| Crystal | Symmetry | Theory | Result |
|---|---|---|---|
| AuBa4Se3 | Pmmm, #47 | r²SCAN+rVV10 | magnetic moment on the gold atom 0.05 Bohr magnetons |
| CaNpZrO6 | P-31c | DFT-r2SCAN | magnetic moment on the neptunium atom 1.01 Bohr magnetons; magnetic moment on the oxygen atom -0.04 Bohr magnetons |
| Ce5N6Np | C2/m, #12 | DFT-r2SCAN | magnetic moment on the neptunium atom 2.83 Bohr magnetons |
| La4Cd2TlIn | R-3m | DFT-r2SCAN | magnetic moment on the cadmium atom 0.07 Bohr magnetons; magnetic moment on the thallium atom -0.05 Bohr magnetons; magnetic moment on the indium atom -0.06 Bohr magnetons |